Calculated properties

r²SCAN run on ordered CaPt₂Sn₀.₅Ge₁.₅ in P4̄m2 finished: 4s orbital population per Ge atom (occupied states) = 1.5, barycentre of the filled part of the Ge 4s band referenced to the Fermi energy = -9.24 eV, 4p orbital population per Ge atom (occupied states) = 3.0, barycentre of the filled part of the Ge 4p band referenced to the Fermi energy = -3.93 eV